Computed values

At the r²SCAN level, Sc5O4N2 (space group #164) shows a cell volume of 123.8 Å³ and a number of atoms in the cell of 11.

At the r²SCAN level, GaSiO2(BO3) (space group #14) shows a cell volume V (32 atoms) of 354.9 Å³.

At the WC level, Sr2SnGeP4 (space group #82) shows a unit cell volume of 403.9 Å³ and a number of formula units Z of 2.

At the GGA-PBEsol level, Pb7SnSe8 (space group P4/mmm) shows a conventional cell volume of 450.7 Å³ and a number of atoms in the cell of 16.

At the GGA-PBE level, ThRhAs (space group #62) shows a unit cell volume of 252.1 Å³ and a number of atoms in the cell of 12.

At the PET-OMat-S (machine-learned potential) level, MgCs2SiTeSe3 (space group #8) shows a conventional cell volume (16 atoms) of 562.4 Å³.

At the r²SCAN+rVV10 level, CsPdF5 (space group #2) shows a volume of the unit cell (Z = 2) of 233.8 Å³ and a volume per atom of 16.70 Å³.

At the r²SCAN+U level, CsUWO6 (space group #74) shows a cell volume of 630.0 Å³, a number of formula units Z of 4 and a volume per atom of 17.50 Å³.

According to GGA-PBEsol, CdZn5S6 (space group R3) has a unit-cell volume (hexagonal axes) of 721.7 Å³, a number of formula units Z of 3 and a volume per atom of 20.05 Å³.

At the r²SCANh level, strontium zinc oxysulfide (SrZnOS) (space group #24) shows a volume of the conventional unit cell (16 atoms) of 303.2 Å³.

According to GGA-PBEsol, GaAl2AsSb2 (space group #44) has a unit-cell volume of 323.2 Å³ and a number of atoms in the cell of 12.

At the r²SCAN level, aluminum oxyhydroxide (AlO(OH)) (space group #36) shows a unit cell volume (16 atoms) of 128.2 Å³.

According to PET-OMat-S (machine-learned potential), KLiVF6 (space group #216) has a conventional cell volume of 509.5 Å³ and a number of atoms in the cell of 36.

At the r²SCAN+U level, MgFeV(P2O7)2 (space group #1) shows a conventional cell volume (Z = 1) of 269.0 Å³.

According to r²SCAN, chalcopyrite BeSiAs2 has a unit cell volume (Z = 4) of 303.5 Å³.

According to PBE+D3, cesium thiocyanate (CsSCN) (space group #62) has a unit cell volume (16 atoms) of 425.0 Å³.

At the r²SCAN level, HZnOF (space group #31) shows a conventional cell volume of 72.02 Å³, a number of atoms in the cell of 8 and a volume per atom of 9.003 Å³.

At the GGA-PBEsol level, InGaAl4As6 (space group #8) shows a cell volume V of 568.8 Å³, a number of formula units Z of 2 and a volume per atom of 23.70 Å³.

According to rVV10, W3MoSe8 (space group #187) has a cell volume (12 atoms) of 256.4 Å³.

According to HISS, L12 AuNi3 has a cell volume (4 atoms) of 50.39 Å³.

At the r²SCAN level, Ca3Ag5F12 (space group #189) shows a volume of the unit cell (20 atoms) of 287.2 Å³.

At the GGA-PBEsol level, TiIrGa5 (space group #123) shows a unit-cell volume of 112.8 Å³ and a number of formula units Z of 1.

At the OFR2 level, Sc2CdGa (space group #225) shows a cell volume V (Z = 4) of 315.4 Å³ and a volume per atom of 19.71 Å³.

According to r²SCAN, Ba5Ga4Se10 (space group #67) has a conventional cell volume of 2201 Å³, a number of atoms in the cell of 76 and a volume per atom of 28.96 Å³.